First-principles data

Compound & Symmetry & System & Method & Result \\
\hline
GePtS$_2$Se & C2/m & n-type conduction & r²SCAN + spin-orbit coupling & Seebeck coefficient at 900 K (doping 1e+18 per cm³) -548 μV/K; Seebeck coefficient at 900 K (doping 1e+19 per cm³) -356 μV/K; Seebeck coefficient at 900 K (doping 1e+20 per cm³) -185 μV/K; Seebeck coefficient at 900 K (doping 1e+21 per cm³) -106 μV/K \\
Sr3Zn2Ga9 & Immm & - & r2SCAN meta-GGA & interband ε2 (3 eV) 15; interband ε2 (5 eV) 4.8 \\
ordered NiSb$_{0.5}$P$_{0.5}$ & Pbcm & - & r²SCAN+rVV10 & net moment 0.00 μB/atom \\
ruthenium trioxide & P6$_3$22 & - & r2SCAN meta-GGA & interband ε2 (0.5 eV) 85; interband ε2 (0.75 eV) 59; interband ε2 (1 eV) 45; interband ε2 (1.25 eV) 24; interband ε2 (1.5 eV) 22; interband ε2 (2 eV) 12 \\